DFT results

hexagonal YPt2Ge (P6_3/mmc), neutral point defect Ge_Y, 32-atom cell, μi = μi(pure element) / GGA-PBEsol / formation energy E_f 3.09 eV
orthorhombic ordered In0.2Al0.8N (Imm2), neutral point defect In_Al (site 1 of 2), 50-atom cell, μi = μi(pure element) / SevenNet-0 (machine-learned potential) / formation energy E_f 3.51 eV
Ruddlesden–Popper Sr3Ti2O7 (I4/mmm), neutral point defect V_Ti, at the Ti-rich extreme / r²SCAN / formation energy E_f 14.39 eV
B19 MoRh (Pmma), neutral point defect V_Rh, at the Rh-rich extreme / r²SCAN / formation energy E_f 3.26 eV
tetragonal La2Au3AgAl4 (P-4m2), neutral point defect Ag_Au (5-fold site), 30-atom cell, μi = μi(pure element) / GGA-PBEsol / formation energy E_f 1.16 eV
rhombohedral ordered In0.75Al0.25As (R-3m), neutral point defect Al_In (site 1 of 2), 32-atom cell, μi = μi(pure element) / LDA (remark: doubtful: it includes the strain energy of another functional's geometry) / formation energy E_f -0.06 eV
hexagonal Hf4GaC3 (P6_3/mmc), neutral point defect V_Ga, at the Ga-rich extreme / r²SCAN / formation energy E_f 2.87 eV
cubic ordered Mg0.75Zn0.25Te (P-43m), neutral point defect V_Te, at the Te-rich extreme / r2SCAN+rVV10 / formation energy E_f 3.75 eV
orthorhombic Pb5Sn3Te8 (Cmmm), neutral point defect V_Pb (site 1 of 3), 32-atom cell, μi = μi(pure element) / r2SCAN+SOC (remark: doubtful: it includes the strain energy of another functional's geometry) / formation energy E_f 1.60 eV
Hf3VS8 (P2/m), neutral S vacancy (site 2 of 4), 24-atom cell, from the pure elements / SevenNet-l3i5 (machine-learned potential) (remark: doubtful: it includes the strain energy of another functional's geometry) / formation energy E_f 3.17 eV
trigonal TaNbW2Co12 (P3m1), neutral point defect V_W (site 2 of 2), 48-atom cell, μi = μi(pure element) / PET-OMat-S (machine-learned potential) / formation energy E_f 3.75 eV
orthorhombic Ag11CuSn3Sb (Pmm2), neutral point defect V_Sn (next to 12 Ag), 32-atom cell, μi = μi(pure element) / r2SCAN+SOC (remark: doubtful: it includes the strain energy of another functional's geometry) / formation energy E_f 1.02 eV
hexagonal AuCu6Sn5 (P-6m2), neutral point defect V_Sn (site 3 of 3), 36-atom cell, μi = μi(pure element) / PET-OMat-S (machine-learned potential) / formation energy E_f 1.47 eV
hexagonal Nb3AlC2 (P6_3/mmc), neutral point defect V_Al, at the Al-rich extreme / r²SCAN / formation energy E_f 3.08 eV
rhombohedral Y6ZrO12 (R-3), neutral point defect V_O (next to 3 Y and 1 Zr), 38-atom cell, μi = μi(pure element) / GGA-PBEsol / formation energy E_f -0.14 eV
tetragonal Ca4AgAsSe2 (I4/mmm), neutral point defect V_Ag, at the Ag-rich extreme / r2SCAN+rVV10 / formation energy E_f -0.21 eV
rhombohedral Ag2Cr3TaS8 (R-3m), neutral point defect Cr_Ag, 28-atom cell, μi = μi(pure element) / PET-OMat-S (machine-learned potential) / formation energy E_f -0.04 eV
monoclinic Ti11Sb5 (C2), neutral point defect N_i, antimony-rich, 32 atoms/cell / GGA-PBEsol / formation energy E_f -2.17 eV
monoclinic Ni3Bi2Se2 (C2/m), neutral point defect Se_Bi (site 1 of 2), 28-atom cell, μi = μi(pure element) / PET-OMat-S (machine-learned potential) / formation energy E_f 0.16 eV
trigonal PdTe2 (palladium ditelluride) (P-3m1), neutral point defect V_Pd, at the Pd-rich extreme / r2SCAN+rVV10 / formation energy E_f 1.93 eV
rhombohedral MgZnSeS (R3m), neutral point defect V_Se, at the Se-rich extreme / r²SCAN / formation energy E_f 4.11 eV
rhombohedral Y8BTe4S3 (R-3m), neutral point defect V_Y (6-fold site), 32-atom cell, μi = μi(pure element) / r²SCAN / formation energy E_f 2.59 eV
Pt2Cu3Al2 (R3m), neutral Cu vacancy (next to 6 Al and 6 Cu), 28-atom cell, from the pure elements / vdW-DF2 (remark: doubtful: it includes the strain energy of another functional's geometry) / formation energy E_f 0.27 eV
trigonal Hf3Au2CuAl3 (P31m), neutral point defect Al_Hf, 27-atom cell, μi = μi(pure element) / MACE-MPA-0 (machine-learned potential) / formation energy E_f 0.77 eV
orthorhombic ordered W0.25Mo0.75C (Pmn2_1), neutral point defect V_C (next to 4 Mo and 2 W), 32-atom cell, μi = μi(pure element) / r²SCAN / formation energy E_f 2.61 eV
tetragonal LaZnSi (I4_1md), neutral point defect H_i, 30-atom cell, μi = μi(pure element) / r²SCAN / formation energy E_f -0.79 eV
tetragonal CaCo4P2 (P4_2/mnm), neutral point defect V_P, 28-atom cell, μi = μi(pure element) / r2SCAN+rVV10 (remark: doubtful: the cells may be in different spin or electronic states, so their differences needn't come from the stated change) / formation energy E_f 3.13 eV
monoclinic In5Sn2Bi4 (P2/m), neutral point defect V_In (site 3 of 3), 33-atom cell, μi = μi(pure element) / HSE (remark: doubtful: it includes the strain energy of another functional's geometry) / formation energy E_f 0.01 eV
tetragonal CdZnSnSe4 (I-4), neutral point defect V_Sn, 35-atom cell, μi = μi(pure element) / MS-B86bl (remark: doubtful: it includes the strain energy of another functional's geometry) / formation energy E_f 3.49 eV
Pb7S5Se2 (P-1), neutral Pb interstitial, 28-atom cell, from the pure elements / r2SCAN+SOC (remark: doubtful: it includes the strain energy of another functional's geometry) / formation energy E_f 2.27 eV
In2Al5Sb7 (Imm2), neutral Al-on-In antisite, 28-atom cell, from the pure elements / rMS-RPBEl (remark: doubtful: it includes the strain energy of another functional's geometry) / formation energy E_f -0.25 eV
FrAsTeO6 (P312), neutral O vacancy, 27-atom cell, from the pure elements / HSE (remark: doubtful: it includes the strain energy of another functional's geometry) / formation energy E_f 2.15 eV